Calculated properties

HSE06 run on RaLaZnRuO6 in Cm finished: calculated bandgap = 2.59 eV
MN12-SX run on Sr₃Cu₂Zn₂As₄ in #164 finished: calculated bandgap = 0.47 eV
HSE06 run on K₂MgPd₃F₁₂ in #12 finished: calculated bandgap = 0.00 eV
r2SCAN run on G-phase Zr₆Ni₇Al₁₆ finished: calculated bandgap = 0.00 eV
HSE06 run on Sr₈Mn₃N₈ in #12 finished: calculated bandgap = 0.00 eV
r²SCAN+U run on Ac₂CoSnO₆ in #12 finished: calculated bandgap = 3.11 eV
r²SCAN+rVV10 run on Cu2MgSnTe4 in I-42m finished: calculated bandgap = 0.40 eV
HSE06, corrected for spin-orbit coupling run on Pb₃BiV₃O₁₂ in #9 finished: calculated bandgap = 3.53 eV
HSEsol run on Hg₂Zn₂SeTe₃ in #156, (11-20) surface plane, 4.4 Å slab finished: calculated bandgap = 2.67 eV
r2SCAN run on Ir3Pb7 in Im-3m, on the lattice of Ir3Sn7 finished: calculated bandgap = 0.00 eV
HSE06 run on VWO₄ in #2 finished: calculated bandgap = 1.23 eV
TPSSh run on PbZnSSe in #186, under 3 GPa pressure finished: calculated bandgap = 0.93 eV
HSE06 run on Ir₄AgGa₃ in #123 finished: calculated bandgap = 0.00 eV
r2SCAN run on Li5AgCu4 in Cmmm, -0.75% uniaxial strain along [100] finished: calculated bandgap = 0.00 eV
HSE06 run on PrErS3 in P21/m (remark: 4f levels left out) finished: calculated bandgap = 1.40 eV
PBEsol+SOC run on Pu₂Rh₂In in #127, (1 0 0) surface plane, 3.7 Å slab finished: calculated bandgap = 0.00 eV